Crystal & Space group & Functional & Result \\
\hline
TcNbSi & #189 & DFT-r2SCAN & mean Bader basin volume (Nb) 13.3 Å³; mean Bader basin volume (Tc) 16.7 Å³; mean Bader basin volume (Si) 14.2 Å³ \\
Sn2Ag2Te3 & #14 & r²SCAN+rVV10 & mean Bader basin volume (Ag) 21.4 Å³; mean Bader basin volume (Sn) 27.2 Å³; mean Bader basin volume (Te) 35.2 Å³ \\